DFT results

At the rMS-RPBEl level, Al9Ni2Sr in P6/mmm, no. 191 shows a unit cell volume of 214.2 Å³ and a number of atoms in the cell of 12.
At the HSE06 level, PbV in P2_13, no. 198 shows a unit cell volume of 150.7 Å³ and a number of formula units Z of 4.